[r2SCAN] CuSnP (P-6m2, no. 187): 400–700 nm absorption cross section per volume of a sphere in water in the small-particle limit = 7.6 μm²/μm³, 700–1350 nm absorption cross section per volume of a sphere in water in the small-particle limit = 4.1 μm²/μm³
[r²SCAN+rVV10] Y3AsTe2 (P-3m1, no. 164): 400–700 nm absorption cross section per volume of a sphere in water in the small-particle limit = 10 μm²/μm³, 700–1350 nm absorption cross section per volume of a sphere in water in the small-particle limit = 25 μm²/μm³
[r2SCAN] Sr2AuIn (P4/mmm): 400–700 nm absorption cross section per volume of a sphere in water in the small-particle limit = 37 μm²/μm³, 700–1350 nm absorption cross section per volume of a sphere in water in the small-particle limit = 5.9 μm²/μm³
[r2SCAN] Lu2Cu2In (P4/mbm, no. 127): 400–700 nm absorption cross section per volume of a sphere in water in the small-particle limit = 21 μm²/μm³, 700–1350 nm absorption cross section per volume of a sphere in water in the small-particle limit = 4.9 μm²/μm³
[r2SCAN] AcIrSbO (P4/nmm, no. 129): 400–700 nm absorption cross section per volume of a sphere in water in the small-particle limit = 12 μm²/μm³, 700–1350 nm absorption cross section per volume of a sphere in water in the small-particle limit = 6.1 μm²/μm³
[r2SCAN] CaPtIn6 (P4/mmm, no. 123): 400–700 nm absorption cross section per volume of a sphere in water in the small-particle limit = 11 μm²/μm³, 700–1350 nm absorption cross section per volume of a sphere in water in the small-particle limit = 5.1 μm²/μm³
[r2SCAN] La6CN3F2 (C2/m): 400–700 nm absorption cross section per volume of a sphere in water in the small-particle limit = 19 μm²/μm³, 700–1350 nm absorption cross section per volume of a sphere in water in the small-particle limit = 22 μm²/μm³
[r2SCAN] Ca2Mg2Cu (Ibam, no. 72): 400–700 nm absorption cross section per volume of a sphere in water in the small-particle limit = 35 μm²/μm³, 700–1350 nm absorption cross section per volume of a sphere in water in the small-particle limit = 3.4 μm²/μm³
[r2SCAN] PdPt8B5 (C2/m, no. 12): 400–700 nm absorption cross section per volume of a sphere in water in the small-particle limit = 14 μm²/μm³, 700–1350 nm absorption cross section per volume of a sphere in water in the small-particle limit = 5.6 μm²/μm³
[r2SCAN] BaAg2Zn3 (P6/mmm, no. 191): 400–700 nm absorption cross section per volume of a sphere in water in the small-particle limit = 21 μm²/μm³, 700–1350 nm absorption cross section per volume of a sphere in water in the small-particle limit = 3.8 μm²/μm³
[r²SCAN+rVV10] La4GeTeSe2 (P2/m): 400–700 nm absorption cross section per volume of a sphere in water in the small-particle limit = 16 μm²/μm³, 700–1350 nm absorption cross section per volume of a sphere in water in the small-particle limit = 15 μm²/μm³
[r2SCAN] Pr2Mn3Cu9As7 (P-6, no. 174): 400–700 nm absorption cross section per volume of a sphere in water in the small-particle limit = 12 μm²/μm³, 700–1350 nm absorption cross section per volume of a sphere in water in the small-particle limit = 2.9 μm²/μm³